Computed values

Crystal; Symmetry; Case; Method; Depth of the highest occupied state below the vacuum level in an isolated layer [eV]; Work function difference ΔΦ between the two faces of a free-standing layer [eV]; Theoretical E_g(monolayer) − E_g(bulk) [eV]; net magnetic moment per unit area of a freestanding monolayer [μB per nm²]; E_exf [meV/Å²]
TiTe5; Cmcm; orbitals: Te Ti; r²SCAN+D4; 4.40; 0.00; 0.00; 0; 14.4